Calculated properties

Formula & Symmetry & Case & Method & Remark & Result \\
\hline
MgAs2 & P2_1/c, #14 & - & HSE06 & - & calculated lowest direct bandgap 1.08 eV; bandgap calculated with spin–orbit coupling (SOC) 1.08 eV \\
FeAsP & P2/m, #10 & - & HSE06 & - & calculated lowest direct bandgap 1.73 eV; bandgap calculated with spin–orbit coupling (SOC) 1.18 eV \\
BaSr2SnSe4 & Imma, #74 & - & HSE06 & - & calculated lowest direct bandgap 2.46 eV; bandgap calculated with spin–orbit coupling (SOC) 2.41 eV; calculated spin-orbit-corrected direct band-gap energy 2.41 eV \\
HgCd2O3 & R-3m, #166 & - & GW (G0W0 from r2SCAN) & - & calculated lowest direct bandgap 1.45 eV; QP weight at the VBM 0.72; CBM quasiparticle weight Z 0.80; bandgap calculated with spin–orbit coupling (SOC) 1.32 eV; calculated spin-orbit-corrected direct band-gap energy 1.47 eV \\
ZnGaPS & Pmm2 & - & HSE06 & - & calculated lowest direct bandgap 1.87 eV \\
half-Heusler ZrRuTe & - & - & HSE06 & - & calculated lowest direct bandgap 1.75 eV \\
Tl2Mn2Cl7 & C2/m, #12 & - & HSE06 & - & calculated lowest direct bandgap 0.73 eV; bandgap calculated with spin–orbit coupling (SOC) 0.71 eV \\
Ga2GeSbAs & Imm2, #44 & - & HSE06 & - & calculated lowest direct bandgap 0.69 eV \\
Cs2SrPuO4 & P2/m & - & r2SCAN+U & - & calculated lowest direct bandgap 2.01 eV; bandgap calculated with spin–orbit coupling (SOC) 1.74 eV \\
MoI2 & Cmce, #64 & - & HSE06 & it relaxed far from the starting structure & calculated lowest direct bandgap 2.65 eV \\
Ag2PuBr6 & P21/c & - & HSE06 & - & calculated lowest direct bandgap 1.06 eV \\
K2PdWS4 & Fddd, #70 & - & r2SCAN+rVV10 & - & calculated lowest direct bandgap 1.34 eV; bandgap calculated with spin–orbit coupling (SOC) 0.99 eV \\
K2UTaO6 & Fm-3m, #225 & - & r2SCAN+U & - & calculated lowest direct bandgap 2.55 eV; bandgap calculated with spin–orbit coupling (SOC) 2.23 eV \\
MgGa2SnO6 & Pna2_1, #33 & - & r2SCAN & - & calculated lowest direct bandgap 3.00 eV \\
CsNaReH9 & Pnma & - & r2SCAN & - & calculated lowest direct bandgap 5.51 eV; bandgap calculated with spin–orbit coupling (SOC) 5.37 eV \\
Cs2AgSbCl6 double perovskite & Fm-3m, #225 & geometry: r2SCAN-rVV10 & r2SCANh & - & calculated lowest direct bandgap 3.25 eV \\
Tl2CeNp2S6 & C2/m, #12 & - & r2SCAN+rVV10 & - & calculated lowest direct bandgap 0.24 eV \\
SmYbS3 & Cmcm, #63 & - & r2SCAN & 4f levels left out & calculated lowest direct bandgap 0.19 eV; bandgap calculated with spin–orbit coupling (SOC) 0.00 eV \\
K3Sc3NpTe8 & R-3m, #166 & - & r2SCAN+rVV10 & - & calculated lowest direct bandgap 1.03 eV; bandgap calculated with spin–orbit coupling (SOC) 0.36 eV \\
Ba5Bi2O2 & C2/m, #12 & - & HSE06 & - & calculated lowest direct bandgap 1.51 eV; bandgap calculated with spin–orbit coupling (SOC) 1.11 eV; calculated spin-orbit-corrected direct band-gap energy 1.11 eV \\
C7H12ClCuN5O6 & P-1, #2 & - & HSE06 & - & calculated lowest direct bandgap 3.24 eV \\
NaPtTeO6 & P-31c, #163 & - & HSE06 & - & calculated lowest direct bandgap 0.62 eV \\
Hg2Sb2O7 pyrochlore & - & - & HSE06 & - & calculated lowest direct bandgap 1.74 eV; bandgap calculated with spin–orbit coupling (SOC) 1.34 eV; calculated spin-orbit-corrected direct band-gap energy 1.52 eV \\
KGeH3 & Pnma, #62 & - & r2SCANh & - & calculated lowest direct bandgap 3.45 eV; crystallographic density Dx 2.30 g/cc; formation energy with respect to competing phases -32 meV/atom \\